At the r2SCAN+rVV10 level, Ba2PdAs2 (C2/m) shows a resistivity times mean free path along worst axis of 153 ×10⁻¹⁶ Ω m².

At the DD-RSH-CAM level, antisite phosphorus on the zinc sublattice (PZn) in chalcopyrite-type zinc silicon phosphide shows a transition level above valence band (0/-1) of 1.60 eV and a transition level below conduction band (0/-1) of 0.43 eV.

At the DFT-HSE06 level, NbPt2 (Immm) shows a density of states within about 0.2 eV of the Fermi level of 0.411 states/eV per atom and a mean Fermi velocity of 7.992 10⁵ m/s.

At the DFT-r2SCAN level, CaHfZn (P4/nmm) shows an electrons outside the atoms per formula unit of 0.03.

At the r2SCAN+rVV10 level, BaLa5P6 (C2/m) shows a field gradient Vzz (Ba) of 1.07 ×10²¹ V/m², a field gradient's asymmetry (Ba) of 0.67, a quadrupole coupling size (Ba) of 6.11 MHz and a highest NQR line (Ba) of 3.28 MHz.

According to r2SCAN+rVV10, RbNa2PSe4 (P-421c) has an energy above hull of 0.0 meV/atom, a cohesive energy of 3.14 eV/atom and a density of 3.71 g/cm³.

At the DFT-r2SCAN level, yttrium calcium oxyborate (Cm) (at T = 300 K) shows an isochoric heat capacity of 2.30 MJ/(m³ K).

At the DFT-r2SCAN level, Hf3Si2 (P4/mbm) shows a states at the Fermi level of 0.64 per eV per atom.

At the EAM (force field) level, Zr4PdAu (Cmmm) shows a volume of 22 Å³ per atom.

According to DFT-r2SCAN, TmNiSn (Pnma) has an absorption of a small sphere in water (400 to 700 nm) of 17 μm²/μm³ and an absorption of a small sphere in water (700 to 1350 nm) of 6.8 μm²/μm³.

According to r2SCAN+rVV10, Cs6WP4 (P63mc) has an energy above hull of 0.0 meV/atom, a cohesive energy of 3.04 eV/atom, a density of 4.31 g/cm³ and a formation energy with spin-orbit coupling of -0.560 eV/atom.

At the DFT-HSE06 level, Rb3NpSb2Te6 (C2/m) shows a calculated band gap of 1.9 eV.

At the r2SCAN with spin–orbit coupling level, FeNi2RhN (P4/mmm) shows an orbital moments (spins along c, Ni) of 0.044 μB, an orbital moments (spins along c, N) of 0.001 μB and an orbital moments (spins along a, Ni) of 0.030 μB.

At the DFT-r2SCAN level, Li2BaGeSeS3 (Cm) shows a hole mass (at 12° from [101]) of 0.75 m_e, a hole mass (along b) of 1.0 m_e and a hole mass (at 7° from [10−1]) of 1.9 m_e.

According to r2SCAN+rVV10, amorphous Si9N (2.528 g/cc) (remark: a learned potential made the glass) has a pressure of 3.5 GPa.

According to r2SCAN+rVV10, ScAgBi2 (P4/nmm) has a reflectance (450 nm) of 57 %, a reflectance (550 nm) of 60 %, a reflectance (633 nm) of 59 % and a reflectance (650 nm) of 60 %.

At the DFT-r2SCAN level, Nb3MoS6 (P6322) shows a mean Bader basin volume (Nb) of 13.2 Å³, a mean Bader basin volume (Mo) of 13.9 Å³ and a mean Bader basin volume (S) of 20.9 Å³.

At the DFT-r2SCAN level, a (0001)-oriented surface of Zr2N2Se (P63/mmc) (outermost layer a half layer of Se, subsurface Zr, from the bulk band edges) shows a surface ionization energy of 6.2 eV.

At the r2SCAN+U level, the (010) surface of Li2FeBr4 (Cmmm) (ending in half a plane of FeBr2 over Br) shows an empty surface states below conduction bottom of 0.29 eV and a tensile surface stress averaged over directions of 0.6 N/m.

At the DFT-r2SCAN level, Ta7Fe3B8 (P6/mmm) shows a sizes of spin moments (with spin-orbit coupling, Fe) of 2.11 μB and a net spin moment (with spin-orbit coupling) of 2.04 μB per formula unit.

At the DFT-r2SCAN level, Br migration by the interstitial mechanism in GaP (zinc-blende, charge -1) (remark: The lowest form's or the saddle's largest moves, in the smaller cell and then in HSE06, add up to over 0.8 Å, so HSE06's value is less sure; not checked against measurements) shows a migration barrier (in all three dimensions) of 1.14 eV.

At the r2SCAN+rVV10 level, K3AsSe3 (P213) (at T = 300 K) shows a lattice thermal conductivity of 0.35 W/(m K), an isotopically pure lattice thermal conductivity of 0.35 W/(m K), a lattice thermal conductivity in 100 nm grains of 0.32 W/(m K), a lattice thermal diffusivity of 0.28 mm²/s, an isochoric heat capacity of 1.25 MJ/(m³ K) and a heat capacity weighted anharmonic linewidth percent of frequency of 5.2.

At the HSE06+D3(BJ) level, K2ThI6 (P-31m) shows a bulk modulus of 10 GPa.

According to DFT-r2SCAN, Ti3Mn2In (P4/mmm) has a formation energy of -0.2 eV per atom.

At the r2SCAN+rVV10 with HSE06 band edges level, a hydrogen interstitial defect (H_i) in ordered CdTe0.25Se0.75 (Pmm2) (remark: further charges may be stable) shows a transition level above valence band (+1/-1) of 1.17 eV and a transition level below conduction band (+1/-1) of 0.11 eV.

At the DFT-r2SCAN level, Ca3La2Y2 (Cmmm) shows a log moment slope with log volume of 1.62 and a hydrostatic bulk modulus of 24.1 GPa.

According to DFT-r2SCAN, HfMnB4 (Pbam) has an elastic constant (C11) of 552 GPa, an elastic constant (C12) of 99.0 GPa, an elastic constant (C13) of 111 GPa, an elastic constant (C22) of 546 GPa, an elastic constant (C23) of 115 GPa and an elastic constant (C33) of 436 GPa.

According to DFT-r2SCAN, VMn3Ru4 (Pmmm) has a magnetisation of 1.12 T and a spin polarisation at Fermi level of 63 %.

According to DFT-r2SCAN, KZnP (P63/mmc) has a shear modulus of 30 GPa and a Young's modulus of 73 GPa.

According to DFT-HSE06, antisite antimony on the aluminum sublattice (SbAl) in ordered AlSb0.5As0.5 (I-42d) has a transition level above valence band (+2/+1) of 0.66 eV, a transition level below conduction band (+2/+1) of 1.17 eV, a transition level above valence band (+1/0) of 1.06 eV and a transition level below conduction band (+1/0) of 0.77 eV.

According to r2SCAN+rVV10, C7H3AgN2O2S (P21/c) has a mean Bader basin volume (Ag) of 18.6 Å³, a mean Bader basin volume (C) of 9.2 Å³, a mean Bader basin volume (O) of 15.3 Å³, a mean Bader basin volume (N) of 11.4 Å³, a mean Bader basin volume (H) of 5.7 Å³ and a mean Bader basin volume (S) of 22.3 Å³.

According to DFT-r2SCAN, tantalum disilicide on silicon (110), with interfacial In has an interface energy of 1.61 J/m².